Computed values

Ca2SeS (space group P4/mmm) by r²SCAN -> band-gap shift per unit pressure -41.3 meV/GPa, calculated band-gap deformation potential dE_g/d ln V 2.32 eV, calculated direct band gap deformation potential ∂E_g,dir/∂ln V 2.32 eV, bulk modulus of elasticity 56.2 GPa
Ni2Au2Zn3 (space group C2/m) by r²SCAN -> C11 204 GPa, C12 132 GPa, C13 117 GPa, C22 187 GPa, C23 141 GPa, C33 172 GPa
orthorhombic B2O3 (space group P2_12_12_1) by r²SCAN -> B/G ratio 1.05, longitudinal elastic wave velocity (v_l) 11.2 km s⁻¹, shear sound velocity 7.24 km s⁻¹, average sound velocity 7.94 km s⁻¹, Debye temperature 1226 K, minimal lattice thermal conductivity (k_min) 3.8 W/(m·K); vs lab value: B2O3 (amorphous): longitudinal speed of sound 3.47 km/s (290 K), Debye temperature 271 K (from elastic constants, low-temperature limit); B2O3 (amorphous, glass): transverse speed of sound 1.933 km/s (ultrasonic)
rhombohedral KScO2 (space group R-3m) by r²SCAN -> B/G ratio 1.57, longitudinal elastic wave velocity (v_l) 7.56 km s⁻¹, shear sound velocity 4.43 km s⁻¹, average sound velocity 4.92 km s⁻¹, Debye temperature 612 K, minimal lattice thermal conductivity (k_min) 1.6 W/(m·K)
InZrF5 (space group C2/c) by r²SCAN -> calculated energy band gap 3.56 eV
rhombohedral Nb2O3 (space group R-3), at 300 K by r²SCAN -> intragrain lattice thermal conductivity along a for a grain size of 100 nm 5.9 W/(m·K), intragranular κ_lat along the b axis (grain size 100 nm) 5.9 W/(m·K), intragrain lattice thermal conductivity along c for a grain size of 100 nm 6.8 W/(m·K)
orthorhombic Pd3ZnO6 (space group Cmmm) by r²SCAN (remark: doubtful: the gap is so narrow that the bands may be inverted) -> hole conductivity effective mass (directional harmonic mean) 1.260 m_e
La2Y3Ge3 (space group P63/mcm) by r²SCAN -> volume per atom 27.6 Å3/atom
tetragonal MnPd14Sb (space group P4/mmm) by r²SCAN -> Mn–Pd nearest-neighbor distance 2.76 Å, d_NN(Pd–Pd) 2.76 Å, Pd–Sb nearest-neighbor distance 2.77 Å
orthorhombic TbNiAl2 (space group Cmcm) by r²SCAN -> volume-normalized absorption cross section of a small nanosphere in water (400–700 nm) 18 μm²/μm³, volume-normalized absorption cross section of a small nanosphere in water (700–1350 nm) 4.8 μm²/μm³
orthorhombic HfCoAl2 (space group Cmcm) by r²SCAN -> volume-normalized absorption cross section of a small nanosphere in water (400–700 nm) 16 μm²/μm³, volume-normalized absorption cross section of a small nanosphere in water (700–1350 nm) 5.0 μm²/μm³
orthorhombic Na5CaBr7 (space group Cmcm) by r2SCAN+rVV10 shifted to the HSE06 gap -> refractive index extrapolated to infinite wavelength 1.73, optical permittivity ε_opt 3.00, RI at 589 nm 1.76, birefringence Δn at long wavelengths 0.013, refractive-index anisotropy at 589 nm 0.014, Abbe no. 35
orthorhombic RuCoAl (space group Cmcm), +1.6% biaxial strain in the (001) plane by GGA-PBEsol -> lowest zone-centre optic mode frequency (negative when imaginary) -28.89 1/cm
tetragonal Tl2AgAsCl6 (space group I4/m) by r2SCAN+rVV10 -> magnitude of the As quadrupole coupling constant 1.91 MHz, highest ν_NQR(As) 0.953 MHz
VOF3 (space group Pc) by r2SCAN+rVV10 shifted to the HSE06 gap -> refractive index for 589 nm light polarised parallel to the a-axis 1.90, b-axis refractive index at 589 nm 1.93, index of refraction at 589 nm for light polarized perpendicular to the ab-plane 2.00
monoclinic AgCu2Sn4 (space group C2/m) by r2SCAN+SOC -> density of states N(E) averaged over approximately E_F ± 0.2 eV 0.358 states/eV per atom